Calculated properties

| compound | space group | theory | remark | enthalpy of mixing ΔH_mix from the P-31m end members Sn2TiSe6 and Sn2TiTe6 [meV/atom] |
|---|---|---|---|---|
| TiSn2Te5Se | Cm | r2SCAN+rVV10 | doubtful: it includes the strain energy of another functional's geometry | 2.210 |